Simulation summary

1. LaMnN<sub>3</sub> (P-1, no. 2): r2SCAN meta-GGA elastic modulus c<sub>44</sub> 44.9 GPa, elastic modulus c<sub>55</sub> 51.0 GPa, elastic modulus c<sub>66</sub> 27.2 GPa, elastic modulus c<sub>14</sub> -5.8 GPa, elastic modulus c<sub>15</sub> -42.4 GPa, elastic modulus c<sub>16</sub> -14.9 GPa
2. ZnCr2GeO6 (R3): r2SCAN+U elastic modulus c<sub>15</sub> -2.1 GPa
3. Ba<sub>2</sub>MgSe<sub>3</sub> (Pnma, no. 62): r2SCAN+rVV10 elastic modulus c<sub>44</sub> 24.1 GPa, elastic modulus c<sub>55</sub> 23.9 GPa, elastic modulus c<sub>66</sub> 30.0 GPa
4. Ti<sub>6</sub>RhGa<sub>5</sub> (Immm, no. 71): r2SCAN meta-GGA elastic modulus c<sub>11</sub> 180 GPa, elastic modulus c<sub>12</sub> 115 GPa, elastic modulus c<sub>13</sub> 102 GPa, elastic modulus c<sub>22</sub> 192 GPa, elastic modulus c<sub>23</sub> 96.7 GPa, elastic modulus c<sub>33</sub> 188 GPa
5. Cr<sub>2</sub>Ti<sub>5</sub>O<sub>13</sub> (P-1, no. 2): r2SCAN+U elastic modulus c<sub>44</sub> 101 GPa, elastic modulus c<sub>55</sub> 135 GPa, elastic modulus c<sub>66</sub> 122 GPa, elastic modulus c<sub>14</sub> 16.2 GPa, elastic modulus c<sub>15</sub> -25.7 GPa, elastic modulus c<sub>16</sub> 41.1 GPa
6. Sr<sub>4</sub>Cu<sub>2</sub>Al<sub>3</sub> (C2/m, no. 12): r2SCAN meta-GGA elastic modulus c<sub>46</sub> -7.5 GPa
7. Ca<sub>2</sub>Pt<sub>2</sub>AlSn<sub>3</sub> (Cm, no. 8): r2SCAN meta-GGA elastic modulus c<sub>44</sub> 68.9 GPa, elastic modulus c<sub>55</sub> 38.8 GPa, elastic modulus c<sub>66</sub> 39.1 GPa, elastic modulus c<sub>15</sub> -6.7 GPa, elastic modulus c<sub>25</sub> -1.0 GPa, elastic modulus c<sub>35</sub> -3.4 GPa
8. tetrachloro(2,2'-bipyridine)platinum(IV) (P-1, no. 2): r2SCAN+rVV10 elastic modulus c<sub>11</sub> 23.4 GPa, elastic modulus c<sub>12</sub> 13.2 GPa, elastic modulus c<sub>13</sub> 10.8 GPa, elastic modulus c<sub>22</sub> 24.8 GPa, elastic modulus c<sub>23</sub> 9.4 GPa, elastic modulus c<sub>33</sub> 19.5 GPa
9. Au<sub>2</sub>BiSb (Pmmn, no. 59): r2SCAN+rVV10 elastic modulus c<sub>11</sub> 119 GPa, elastic modulus c<sub>12</sub> 72.2 GPa, elastic modulus c<sub>13</sub> 89.0 GPa, elastic modulus c<sub>22</sub> 166 GPa, elastic modulus c<sub>23</sub> 72.1 GPa, elastic modulus c<sub>33</sub> 117 GPa
10. VSb(PO<sub>4</sub>)<sub>2</sub> (P2<sub>1</sub>/m, no. 11): r2SCAN+U elastic modulus c<sub>11</sub> 77.2 GPa, elastic modulus c<sub>12</sub> 14.5 GPa, elastic modulus c<sub>13</sub> 49.3 GPa, elastic modulus c<sub>22</sub> 106 GPa, elastic modulus c<sub>23</sub> 32.9 GPa, elastic modulus c<sub>33</sub> 161 GPa
11. Y<sub>4</sub>RuPt<sub>3</sub> (P4/mmm, no. 123): r2SCAN meta-GGA elastic modulus c<sub>11</sub> 196 GPa, elastic modulus c<sub>12</sub> 75.7 GPa, elastic modulus c<sub>13</sub> 91.2 GPa, elastic modulus c<sub>33</sub> 182 GPa, elastic modulus c<sub>44</sub> 42.1 GPa, elastic modulus c<sub>66</sub> 41.4 GPa
12. L12 LuPt<sub>3</sub> (Pm-3m, no. 221): r2SCAN meta-GGA elastic modulus c<sub>11</sub> 290 GPa, elastic modulus c<sub>12</sub> 158 GPa, elastic modulus c<sub>44</sub> 104 GPa
13. Na<sub>2</sub>PtSe<sub>2</sub> (Cmc2<sub>1</sub>, no. 36): r2SCAN meta-GGA elastic modulus c<sub>11</sub> 124 GPa, elastic modulus c<sub>12</sub> 23.8 GPa, elastic modulus c<sub>13</sub> 20.4 GPa, elastic modulus c<sub>22</sub> 49.7 GPa, elastic modulus c<sub>23</sub> 24.7 GPa, elastic modulus c<sub>33</sub> 47.2 GPa
14. YMg11In (C2/m): r2SCAN meta-GGA elastic modulus c<sub>46</sub> -1.2 GPa
15. C<sub>4</sub>H<sub>14</sub>CuK<sub>2</sub>N<sub>6</sub>O<sub>8</sub> (P2<sub>1</sub>/c, no. 14): r2SCAN+rVV10 elastic modulus c<sub>44</sub> 14.7 GPa, elastic modulus c<sub>55</sub> 11.1 GPa, elastic modulus c<sub>66</sub> 6.2 GPa, elastic modulus c<sub>15</sub> -0.7 GPa, elastic modulus c<sub>25</sub> -0.6 GPa, elastic modulus c<sub>35</sub> -4.0 GPa
16. LaSnGe (Cmcm, no. 63): r2SCAN meta-GGA elastic modulus c<sub>11</sub> 118 GPa, elastic modulus c<sub>12</sub> 49.5 GPa, elastic modulus c<sub>13</sub> 43.1 GPa, elastic modulus c<sub>22</sub> 83.1 GPa, elastic modulus c<sub>23</sub> 38.5 GPa, elastic modulus c<sub>33</sub> 118 GPa
17. Y<sub>3</sub>HfRh<sub>4</sub> (P4/mmm, no. 123): r2SCAN meta-GGA elastic modulus c<sub>11</sub> 180 GPa, elastic modulus c<sub>12</sub> 102 GPa, elastic modulus c<sub>13</sub> 112 GPa, elastic modulus c<sub>33</sub> 168 GPa, elastic modulus c<sub>44</sub> 42.0 GPa, elastic modulus c<sub>66</sub> 40.6 GPa
18. Y<sub>2</sub>RuIrIn (Imm2, no. 44): r2SCAN meta-GGA elastic modulus c<sub>11</sub> 176 GPa, elastic modulus c<sub>12</sub> 88.1 GPa, elastic modulus c<sub>13</sub> 102 GPa, elastic modulus c<sub>22</sub> 163 GPa, elastic modulus c<sub>23</sub> 55.7 GPa, elastic modulus c<sub>33</sub> 213 GPa
19. Sr<sub>2</sub>CaPd<sub>6</sub>PtB<sub>2</sub> (R-3m, no. 166): r2SCAN meta-GGA elastic modulus c<sub>11</sub> 193 GPa, elastic modulus c<sub>12</sub> 85.1 GPa, elastic modulus c<sub>13</sub> 60.7 GPa, elastic modulus c<sub>33</sub> 196 GPa, elastic modulus c<sub>44</sub> 36.0 GPa, elastic modulus c<sub>14</sub> 7.0 GPa
20. SbF3 (Pnma): r2SCAN+rVV10 elastic modulus c<sub>44</sub> 13.0 GPa, elastic modulus c<sub>55</sub> 15.5 GPa, elastic modulus c<sub>66</sub> 12.8 GPa
21. AgC4NH3I (P-1): r2SCAN+rVV10 elastic modulus c<sub>44</sub> 7.2 GPa, elastic modulus c<sub>55</sub> 6.4 GPa, elastic modulus c<sub>66</sub> 7.5 GPa, elastic modulus c<sub>14</sub> 2.4 GPa, elastic modulus c<sub>15</sub> -1.1 GPa, elastic modulus c<sub>16</sub> -3.3 GPa
22. Ca<sub>3</sub>PdCu (P2<sub>1</sub>/m, no. 11): r2SCAN meta-GGA elastic modulus c<sub>11</sub> 55.8 GPa, elastic modulus c<sub>12</sub> 31.3 GPa, elastic modulus c<sub>13</sub> 24.8 GPa, elastic modulus c<sub>22</sub> 62.2 GPa, elastic modulus c<sub>23</sub> 36.9 GPa, elastic modulus c<sub>33</sub> 46.0 GPa
23. Er2CuGe4O12 (P-1): r2SCAN meta-GGA elastic modulus c<sub>45</sub> -11.8 GPa, elastic modulus c<sub>46</sub> 4.0 GPa, elastic modulus c<sub>56</sub> -1.1 GPa
24. W<sub>3</sub>Mo<sub>8</sub> (C2/m, no. 12): r2SCAN meta-GGA elastic modulus c<sub>11</sub> 492 GPa, elastic modulus c<sub>12</sub> 174 GPa, elastic modulus c<sub>13</sub> 190 GPa, elastic modulus c<sub>22</sub> 508 GPa, elastic modulus c<sub>23</sub> 175 GPa, elastic modulus c<sub>33</sub> 492 GPa
25. IrSi<sub>3</sub>P<sub>3</sub> (P1, no. 1): r2SCAN meta-GGA elastic modulus c<sub>24</sub> -2.4 GPa, elastic modulus c<sub>25</sub> 18.4 GPa, elastic modulus c<sub>26</sub> 21.8 GPa, elastic modulus c<sub>34</sub> -15.7 GPa, elastic modulus c<sub>35</sub> -19.4 GPa, elastic modulus c<sub>36</sub> -29.4 GPa
26. Sr<sub>4</sub>HgSn<sub>2</sub> (R-3m, no. 166): r2SCAN meta-GGA elastic modulus c<sub>11</sub> 57.8 GPa, elastic modulus c<sub>12</sub> 15.8 GPa, elastic modulus c<sub>13</sub> 15.9 GPa, elastic modulus c<sub>33</sub> 55.7 GPa, elastic modulus c<sub>44</sub> 21.9 GPa, elastic modulus c<sub>14</sub> 2.6 GPa
27. La<sub>2</sub>RuPd (Amm2, no. 38): r2SCAN meta-GGA elastic modulus c<sub>44</sub> 22.2 GPa, elastic modulus c<sub>55</sub> 35.7 GPa, elastic modulus c<sub>66</sub> 20.4 GPa
28. C18H12O14Y2 (P-1): r2SCAN+rVV10 elastic modulus c<sub>45</sub> -3.4 GPa, elastic modulus c<sub>46</sub> 0.2 GPa, elastic modulus c<sub>56</sub> -1.3 GPa
29. PdZn8 (I4/mmm): r2SCAN meta-GGA elastic modulus c<sub>11</sub> 168 GPa, elastic modulus c<sub>12</sub> 69.6 GPa, elastic modulus c<sub>13</sub> 97.3 GPa, elastic modulus c<sub>33</sub> 145 GPa, elastic modulus c<sub>44</sub> 47.9 GPa, elastic modulus c<sub>66</sub> 29.1 GPa
30. Mg<sub>2</sub>FeNb<sub>2</sub>O<sub>8</sub> (C2/c, no. 15): r2SCAN+U elastic modulus c<sub>46</sub> -0.1 GPa
31. Gd<sub>5</sub>Ru<sub>2</sub> (C2/c, no. 15): r2SCAN meta-GGA elastic modulus c<sub>44</sub> 31.7 GPa, elastic modulus c<sub>55</sub> 26.6 GPa, elastic modulus c<sub>66</sub> 16.8 GPa, elastic modulus c<sub>15</sub> 0.7 GPa, elastic modulus c<sub>25</sub> -5.3 GPa, elastic modulus c<sub>35</sub> -3.4 GPa
32. CoIr (Pmma, no. 51): r2SCAN meta-GGA elastic modulus c<sub>44</sub> 130 GPa, elastic modulus c<sub>55</sub> 104 GPa, elastic modulus c<sub>66</sub> 111 GPa